Calculations on EuNb6Cl18 in R-3 with r²SCAN+rVV10 yield a saturation magnetic polarisation Js of 0.007 T and a spin polarization ratio at the Fermi level of 39 %.
With r2SCAN meta-GGA, we obtain for Cr3V/amorphous zirconia (remark: a learned potential made the glass) a Φm of the separated electrode of 3.954 eV and an unrelaxed Wad of 3.339 J/m².